Simulation summary

compound  space group  system  theory  result
C15 HfW2  Fd-3m  (211) surface  DFT-r2SCAN  specific surface energy 3.36 J/m2
6R-TaSe2  R3m  -  r2SCAN+rVV10  worst-axis ρ_0λ 155 ×10⁻¹⁶ Ω m²; degree of spin polarization of the current 3 %
Cs2NaAmI6 (cesium sodium americium iodide)  Fm-3m  -  r2SCAN+rVV10  calculated direct band gap 0.29 eV; calculated E_g (with SOC) 0.17 eV
MnOSe  Pnma  -  r2SCAN+rVV10  total magnetic moment per atom 0.00 Bohr magnetons per atom
CoRhGe2 (cobalt rhodium germanide)  Pmc2_1  -  DFT-r2SCAN  plasma energy 1.25 eV; rms band velocity at the Fermi level 1.98 ×10⁵ m/s; ρ_0λ product 68.2 ×10⁻¹⁶ Ω m²; smallest principal plasma frequency 0.80 eV; ħω_p (max) 1.66 eV; ρλ product along the best axis 40.6 ×10⁻¹⁶ Ω m²
intermetallic SrAg2Al  P6_3/mmc  -  DFT-r2SCAN  luminous transmittance of a 10 nm thick film 48 %; hyperbolic bandwidth 0.16 eV; absorptive part ε_2 of the interband dielectric function averaged from 800 to 2500 nm 12
Pd6Sb2P  P31m  neutral missing Pd atom (11-fold site), relative to the pure elements, supercell of 27 atoms  DFT-r2SCAN  defect formation enthalpy ΔH_f 0.39 eV
Cd5In2Se8  I-4m2  -  G0W0 from r2SCAN (with r2SCAN's spin-orbit coupling added)  minimum vertical band gap from one-shot GW with spin-orbit coupling 1.81 eV; calculated energy of the minimum direct gap above E_g in G₀W₀ with SO coupling 0.00 eV